Calculated properties

1. MgAg6Sn (No. 187): r2SCAN+rVV10 net magnetic moment 0.0 μB/atom
2. Y2MgPd4Ge3 (No. 115): DFT-r2SCAN permittivity at 633 nm (ε1) -4.3, permittivity at 633 nm (ε2) 9.9